Task: estimate the r²SCAN result for MgMn2C in P63/mmc.
Answer: DOS at the Fermi level 0.42 per eV per atom

Task: estimate the r²SCAN result for In8IrO8 in Fm-3m.
Answer: DOS at the Fermi level 0.45 per eV per atom